formula, symmetry, case, theory, remark, result
Ca3Ge2P4, "P21/c, #14", "missing Ge atom (VGe), Wyckoff position 4e at (0.21, 0.63, 0.03)", r²SCAN with HSE06 band edges, -, unpaired electrons (charge +2) 0.00; unpaired electrons (charge 0) 0.00; unpaired electrons (charge -2) 0.00; unpaired electrons (charge -3) 1
tellurium disulfide, "R-3m, #166", -, DFT (r2SCAN), -, r2SCAN gap without the coupling 0.49 eV
lead formate, "P212121, #19", -, r²SCAN+rVV10 and r²SCAN, -, electron Frohlich coupling 11.9; hole Frohlich coupling 5.91; mean longitudinal polar phonon 36 meV
Sr2OI2, "Ibam, #72", -, r²SCAN+rVV10, -, mean Bader basin volume (Sr) 19.9 Å³; mean Bader basin volume (O) 17.2 Å³; mean Bader basin volume (I) 49.6 Å³
CdSn3Se4, "P4/mmm, #123", -, DFT (PBEsol), -, elastic constant C33 139.5 GPa; elastic constant C44 15.13 GPa; Poisson's ratio (Hill average) 0.294; longitudinal speed of sound in a polycrystal 3.833 km/s; transverse speed of sound in a polycrystal 2.071 km/s; elastic Debye temperature 234.2 K
K2NaHgF6, P21/c, -, DFT (r2SCAN), -, computed band gap 0.29 eV
CsCl-type ruthenium monosilicide, "Pm-3m, #221", Ag as a dilute alloying solute, DFT (r2SCAN), it replaces Si, heat of solution at saturation 0.97 eV; change of volume 5.1 Å³ per solute atom
Al2SiTe, "I-42d, #122", -, DFT (r2SCAN), -, bulk modulus 58 GPa
beta-beryllium hydroxide, -, -, DFT (r2SCAN), -, bulk modulus 57 GPa
Zr5Fe4Co(110) surface, "P4/mmm, #123", 6.6-Å-thick slab, hybrid DFT (HSE06), -, largest spin moment on one atom 2.921 μB
Rb2Hg2SnTe4, "C2/m, #12", missing Sn atom (VSn), r²SCAN+rVV10 with HSE06 band edges, further charges may be stable, transition level above valence band (-1/-2) 0.09 eV; transition level below conduction band (-1/-2) 0.66 eV
CsInSe2, "C2/c, #15", -, r²SCAN+rVV10, -, mean Bader charge (Cs) 0.81 e; mean Bader charge (In) 1.12 e; mean Bader charge (Se) -0.96 e
K2BaBi2, "R-3m, #166", -, HSE06 with spin-orbit coupling, -, band gap by HSE06 with spin-orbit coupling 0.00 eV; inversion energy by HSE06 (negative if inverted) -0.71 eV
Li2(SH)(SeH), Pmc21, -, DFT (r2SCAN), -, hole mass (along a) 0.52 m_e; hole mass (along b) 1.7 m_e; hole mass (along c) 2.3 m_e
Ca2Rh3ZnGa4, "P-4m2, #115", -, DFT (r2SCAN), -, width of hyperbolic range 0.00 eV; mean interband ε2 from 800 to 2500 nm 50
Ca2AsBr, "R-3m, #166", -, perturbation theory (r²SCAN), -, "electronic permittivity, as AMSET was given it 5.4"
Na3FePd2O6, "P-1, #2", -, r²SCAN+U, -, volume 11.1 Å³ per atom
Ti3Ta3Si4, "Amm2, #38", -, HISS, -, density of states within about 0.2 eV of the Fermi level 0.240 states/eV per atom
TaNb2W2, "Cmcm, #63", -, DFT (r2SCAN), -, "electrons per atom (filled shells, Ta 5d) 4.0; band centre from the Fermi level (filled shells, Ta 5d) -2.00 eV; electrons per atom (filled shells, Nb 4d) 4.3; band centre from the Fermi level (filled shells, Nb 4d) -1.96 eV; electrons per atom (filled shells, W 5d) 5.0; band centre from the Fermi level (filled shells, W 5d) -1.97 eV"
Fe3CrSb2(PO4)6, "R3, #146", -, r²SCAN+U, -, "electrons per atom (filled shells, Sb 5p) 1.3; band centre from the valence band top (filled shells, Sb 5p) -4.67 eV; electrons per atom (filled shells, P 3p) 1.0; band centre from the valence band top (filled shells, P 3p) -5.55 eV; electrons per atom (filled shells, O 2p) 5.1; band centre from the valence band top (filled shells, O 2p) -3.47 eV"
2H-tungsten disulfide, -, temperature: 300 K, r²SCAN+rVV10, -, cubic forces at classical thermal displacements percent of harmonic 11; four phonon percent of heat carrying phonons scattering 5; tunnelling percent of conductivity 0.00
AgBiSCl2, "Cmcm, #63", Ni-for-Bi substitution (NiBi), r²SCAN with HSE06 band edges, -, zero phonon line (hole capture at charge -2) 1.33 eV; relaxation energy (hole capture at charge -2) 0.54 eV; mean phonon energy (hole capture at charge -2) 10 meV; lower bound on the Huang Rhys factor (hole capture at charge -2) 53.9; classical barrier to nonradiative capture (hole capture at charge -2) 0.28 eV; emission peak if radiative (hole capture at charge -2) 0.78 eV
Ag3AuSe2, I4132, Ag-site Sm, hybrid DFT (HSE06), further charges may be stable; 4f levels left out, transition level above valence band (+2/+1) 0.86 eV; transition level below conduction band (+2/+1) 0.03 eV; transition level above valence band (+1/0) 0.89 eV; transition level below conduction band (+1/0) 0.00 eV
Ba3Ag2Zn2, Immm, -, DFT (r2SCAN), -, absorption of a small sphere in water (400 to 700 nm) 42 μm²/μm³; absorption of a small sphere in water (700 to 1350 nm) 5.8 μm²/μm³
Cd5Hg3S4Se4, R3m, "As substituting for Se (site 2 of 4), 1 in 12", r²SCAN+SOC, doubtful: it includes the strain energy of another functional's geometry, substitution energy 1.37 eV
Sc3Pt2Zn3, "P-62m, #189", -, DFT (r2SCAN), -, "electrons per atom (filled shells, Sc 3d) 2.0; band centre from the Fermi level (filled shells, Sc 3d) -2.42 eV; electrons per atom (filled shells, Pt 5d) 9.1; band centre from the Fermi level (filled shells, Pt 5d) -3.93 eV; electrons per atom (filled shells, Zn 3d) 10; band centre from the Fermi level (filled shells, Zn 3d) -7.34 eV"
Hf4Sn2CN, "P-3m1, #164", -, DFT (PBEsol), -, shear modulus 91 GPa; Young's modulus 229 GPa
TmFeH4, "Cmcm, #63", -, DFT (r2SCAN), -, density 8.16 g/cm³; energy above competing phases 36 meV/atom; states at Fermi level 0.14 per eV per atom
Pd12AuSn3, "P4/mmm, #123", -, DFT (r2SCAN), -, states at Fermi level with spin-orbit coupling 0.74 per eV per atom
K2UO4, I4/mmm, self-trapped hole, DFT (r2SCAN), -, trapping energy 0.36 eV; level above valence band 0.94 eV; distortion energy 0.58 eV; hopping barrier 0.06 eV
MgPb2Sn2Se5, "R3m, #160", -, vdW-DF, -, formation energy -0.74 eV per atom
Zn3CoS4, "I-42m, #121", temperature: 300, DFT (r2SCAN), without scattering by spins, lattice thermal conductivity in its best direction at 300 K by the Boltzmann equation in r2SCAN 36.73 W/(m K); mean lattice thermal conductivity with one isotope of each element at 300 K by the Boltzmann equation in r2SCAN 39.98 W/(m K); lattice thermal conductivity along a at 300 K by the Boltzmann equation in r2SCAN 36.73 W/(m K); lattice thermal conductivity along b at 300 K by the Boltzmann equation in r2SCAN 36.73 W/(m K); lattice thermal conductivity along c at 300 K by the Boltzmann equation in r2SCAN 36.11 W/(m K)